First-principles data

Compound & Symmetry & Theory & Result \\
\hline
ZrPt$_5$ & P2/m, #10 & PBEsol & volume of the conventional unit cell (6 atoms) 94.14 Å³; volume per atom 15.69 Å³ \\
LaNdTe$_3$ & Pnma, #62 & r2SCAN+rVV10 & volume of the conventional unit cell (Z = 4) 667.8 Å³; volume per atom 33.39 Å³ \\
YAg$_2$In$_4$ & P4/mmm, #123 & PET-MAD-S 1.6 (machine-learned potential) & volume of the conventional unit cell (7 atoms) 163.8 Å³ \\
Ge$_2$Sb$_2$Se$_2$Te$_3$ & Cm, #8 & PET-MAD-S 1.6 (machine-learned potential) & volume of the conventional unit cell (18 atoms) 550.3 Å³ \\
w-boron nitride & P6$_3$mc, #186 & PBEsol & volume of the conventional unit cell (Z = 2) 23.53 Å³; volume per atom 5.882 Å³ \\
InGaAsSb & Pmm2, #25 & r2SCAN+rVV10 & volume of the conventional unit cell (4 atoms) 113.5 Å³ \\
MnFeCoNi$_5$ & Amm2, #38 & HSEsol & volume of the conventional unit cell 177.0 Å³; number of formula units Z 2; volume per atom 11.06 Å³ \\
Tl2AgRhH6 & P-3m1 & WC & volume of the conventional unit cell 132.5 Å³; number of formula units Z 1; volume per atom 13.25 Å³ \\
NbZn & P4/mmm & PET-MAD-S 1.6 (machine-learned potential) & volume of the conventional unit cell (2 atoms) 31.70 Å³; volume per atom 15.85 Å³ \\
Ga$_2$PAs & P3m1, #156 & PBEsol & volume of the conventional unit cell 85.31 Å³; number of formula units Z 1; volume per atom 21.33 Å³ \\
LaY$_4$N$_5$ & R$\bar{3}$m, #166 & r2SCAN & volume of the conventional unit cell (hexagonal axes) 462.2 Å³; number of formula units Z 3 \\
Hf$_2$O & P4$_2$/mnm, #136 & r2SCAN & volume of the conventional unit cell (Z = 2) 92.58 Å³ \\